Q: What does r2SCAN give for Zn$_{6}$Cu$_{5}$Pt in #71 (remark: doubtful: it relaxed to a cell whose proportions differ from the given one's by over 8%)?
A: The volume of the conventional unit cell is 307.1 Å³ and the number of atoms in the cell is 24.

Q: What does SevenNet-l3i5 (machine-learned potential) give for Ge$_{3}$Sn$_{5}$ in #121?
A: The conventional cell volume (16 atoms) is 491.5 Å³ and the volume per atom is 30.72 Å³.

Q: What does TPSS give for Au$_{3}$Pt in #47?
A: The unit-cell volume (4 atoms) is 67.51 Å³ and the volume per atom is 16.88 Å³.

Q: What does r2SCAN give for NiCo$_{2}$Cr in #166?
A: The unit cell volume (hexagonal axes) is 399.2 Å³, the number of atoms in the cell is 36 and the volume per atom is 11.09 Å³.

Q: What does r2SCAN+U give for CoZnMgF$_{6}$ in #163?
A: The volume of the conventional unit cell is 200.5 Å³ and the number of atoms in the cell is 18.

Q: What does PBEsol give for YP$_{5}$ in #11?
A: The cell volume (Z = 2) is 234.3 Å³.

Q: What does MACE-MPA-0 (machine-learned potential) give for ZnPdLa$_{2}$Sb$_{2}$O$_{2}$ in #115?
A: The volume of the conventional unit cell (8 atoms) is 166.7 Å³ and the volume per atom is 20.84 Å³.

Q: What does r2SCAN give for MoTi$_{2}$Nb$_{2}$Ta in #65?
A: The conventional cell volume (12 atoms) is 207.1 Å³.

Task: estimate the r2SCAN result for SrRu$_{2}$SiBi$_{2}$ in #2.
Answer: volume of the conventional unit cell (48 atoms) 1207 Å³

Task: estimate the HSE06 result for ZnRb$_{2}$Cl$_{4}$ in #139.
Answer: volume of the conventional unit cell (Z = 2) 407.3 Å³

Task: estimate the r2SCAN result for Ni$_{10}$CaP$_{6}$ in #62.
Answer: volume of the conventional unit cell (Z = 4) 871.8 Å³ and volume per atom 12.82 Å³

Task: estimate the PET-OMAD-S (machine-learned potential) result for Sn$_{2}$Cd$_{2}$AsP$_{3}$ in #7.
Answer: conventional cell volume 413.0 Å³ and number of atoms in the cell 16

Q: What does EAM (force field) give for AuTi$_{3}$ in #123 (remark: doubtful: it relaxed to a cell whose proportions differ from the given one's by over 8%)?
A: The unit-cell volume is 71.97 Å³, the number of atoms in the cell is 4 and the volume per atom is 17.99 Å³.

Q: What does r2SCAN+rVV10 give for Ce$_{3}$NaK$_{3}$S$_{8}$ in #166?
A: The cell volume (hexagonal axes, 45 atoms) is 1250 Å³.

Task: estimate the r2SCAN+D3 result for 1T-CrTe$_{2}$ in #164.
Answer: unit cell volume 77.13 Å³, number of formula units Z 1 and volume per atom 25.71 Å³

Task: estimate the LDA result for YNi2B2C in I4/mmm.
Answer: volume of the unit cell 122.6 Å³, number of formula units Z 2 and volume per atom 10.22 Å³

Task: estimate the r2SCAN result for HfNbMn4 in P63mc.
Answer: unit cell volume (Z = 2) 184.0 Å³

Q: What does TPSS give for NiIr$_{7}$ in #12?
A: The unit cell volume (Z = 2) is 223.1 Å³ and the volume per atom is 13.94 Å³.

Task: estimate the r2SCAN result for VTaCS$_{2}$ in #62.
Answer: unit cell volume (20 atoms) 311.0 Å³

Q: What does r2SCAN give for Mn2CrGeN in I4/mcm (remark: doubtful)?
A: The volume of the unit cell is 238.3 Å³ and the number of atoms in the cell is 20.

Task: estimate the r2SCAN+U result for Ti$_{2}$Mn$_{6}$Ca$_{8}$O$_{23}$ in #25.
Answer: unit-cell volume (Z = 1) 432.1 Å³

Task: estimate the r2SCAN result for Zn$_{4}$Li$_{5}$ in #164.
Answer: volume of the unit cell 130.8 Å³ and number of atoms in the cell 9

Task: estimate the PBE result for HfBa$_{2}$O$_{4}$ in #139.
Answer: volume of the unit cell 239.6 Å³, number of atoms in the cell 14 and volume per atom 17.11 Å³

Task: estimate the PBEsol result for HgMgS$_{2}$ in #122.
Answer: unit cell volume (16 atoms) 381.6 Å³